| crystal | symmetry | functional | misfit strain for the best symmetry-preserving match to AlN(0001) [%] | minimal coincident interface area (MCIA) with AlN(0001) at 2% tolerance [Å²] | misfit strain for the best simple symmetry-preserving match to AlN(0001) [%] | misfit strain for the best simple lattice match to AlN(0001) [%] |
|---|---|---|---|---|---|---|
| hexagonal HfMoC₂ (hafnium molybdenum carbide) | P6₃/mmc, #194 | r2SCAN | 0.6 | 8 | 0.6 | 0.6 |